Compound & Symmetry & System & Method & Remark & Zero-phonon energy for electron capture at a centre of charge 0 [eV] \\
\hline
BaMgTe2 & Pnma & lithium atom occupying a magnesium lattice site & r2SCAN+rVV10 with HSE06 band edges & further charges may be stable & 1.53 \\